Simulation summary

DFT (r2SCAN) gives La2OSeF2 [R-3m] an isochoric specific heat at 298 K of 0.329 J/(g K).
r2SCAN+rVV10 gives C22H12MnO8 [P-1] an isochoric specific heat at 298 K of 0.919 J/(g K).
DFT (r2SCAN) predicts that Ca2ZnAs2 [Cmc21] has an isochoric specific heat at 298 K of 0.401 J/(g K).
r2SCAN+U predicts that FeMg4O5 [P-1] has an isochoric specific heat at 298 K of 0.811 J/(g K).
DFT (r2SCAN) gives ScGaAl2O6 [C2/c] an isochoric specific heat at 298 K of 0.651 J/(g K).
DFT (r2SCAN) gives InCaF3 [R3m] an isochoric specific heat at 298 K of 0.537 J/(g K).
r2SCAN+rVV10 gives rhombohedral perovskite CsGeCl3 an isochoric specific heat at 298 K of 0.386 J/(g K).
r2SCAN+rVV10 predicts that NaLiAl2Te4 [I-4] has an isochoric specific heat at 298 K of 0.312 J/(g K).
DFT (r2SCAN) predicts that GdRbO2 [R-3m] has an isochoric specific heat at 298 K of 0.322 J/(g K).
DFT (r2SCAN) gives Y2CaS4 [Pnma] an isochoric specific heat at 298 K of 0.465 J/(g K).
DFT (r2SCAN) predicts that tetragonal Na3PS4 [P-421c] has an isochoric specific heat at 298 K of 0.778 J/(g K).
r2SCAN+rVV10 gives NaCl-type MnTe an isochoric specific heat at 298 K of 0.267 J/(g K).